DFT results

* CoWTe$_4$ (P6$_3$/mmc), spin-orbit: if heavy: Eliashberg theory (on r2SCAN's linear response, with PBEsol's spin-orbit correction) isotropic Eliashberg T$_c$ 4.7 K, superconducting transition temperature from anisotropic Eliashberg theory in r2SCAN, including any correction for spin-orbit coupling 4.7 K, dimensionless e-ph coupling constant 0.96, ω$_{log}$ (r2SCAN, with any SOC correction) 7.7 meV, Sommerfeld constant from r2SCAN with any spin-orbit coupling correction included 8.94 mJ/(mol K²), clean-limit London penetration depth (r2SCAN, with any spin-orbit correction) 133 nm
* Mo$_6$OsGe (Pm$\bar{3}$): isotropic Eliashberg theory in r2SCAN isotropic Eliashberg T$_c$ 13.4 K